DFT results

1. Ca<sub>4</sub>P<sub>2</sub>Te in I-42d, #122, electrons: r2SCAN + spin-orbit coupling thermopower at 300 K for a doping level of 1e+18 cm⁻³ -695 μV/K, thermopower at 300 K for a doping level of 1e+19 cm⁻³ -497 μV/K, thermopower at 300 K for a doping level of 1e+20 cm⁻³ -302 μV/K, thermopower at 300 K for a doping level of 1e+21 cm⁻³ -128 μV/K
2. LiSiS in R-3m, #166: r2SCAN+D4 formation energy per atom -0.9 eV per atom
3. CaMn<sub>2</sub>As<sub>2</sub> in P-3m1, #164: DFT (r2SCAN) paramagnetic Curie–Weiss temperature -1800 K
4. IrPTe in Pbca, Ir vacancy, in the growth that favours it most: r2SCAN with HSE06 band edges (remark: further charges may be stable) defect formation energy of the 0 charge state for E<sub>F</sub> at the valence band edge 3.61 eV, defect formation energy of the -1 charge state for E<sub>F</sub> at the valence band edge 4.44 eV, defect formation energy of the -2 charge state for E<sub>F</sub> at the valence band edge 5.52 eV, defect formation energy of the -3 charge state for E<sub>F</sub> at the valence band edge 6.91 eV